[r2SCAN+rVV10] barium tin phosphide BaSnP2 (C2/c, No. 15): unit cell volume (Z = 16) = 1850 Å³, volume per atom = 28.90 Å³
[DFT (r2SCAN)] Ta-Ru compound Ta5Ru (Cmmm, No. 65): unit cell volume (Z = 2) = 205.5 Å³
[DFT (r2SCAN)] zirconium tin silicide ZrSnSi (C2/c, No. 15): volume of the conventional unit cell (12 atoms) = 237.6 Å³
[hybrid DFT (HSE06)] gold mercury aluminum sulfide AuHg2AlS4 (I-42m, No. 121): cell volume V = 373.7 Å³, number of atoms in the cell = 16